| formula | space group | functional | remark | result |
|---|---|---|---|---|
| Fr$_2$CdZn$_3$F$_{12}$ | R$\bar{3}$m, rhombohedral | hybrid DFT (HSE06) | - | calculated band gap in one spin channel 6.99 eV |
| TaVO$_5$ | P4/n, tetragonal | r²SCAN+U | without LO-TO splitting | highest Γ-point phonon frequency 992 cm⁻¹ |
| MnInTaO6 | P42nm | r²SCAN+U | - | average electron effective mass 1.60 m₀ |
| Sb–Te glass (47 at.% Sb and 53 at.% Te) | - | r²SCAN+rVV10 | a learned potential made the glass | density ρ 5.90 g/cc |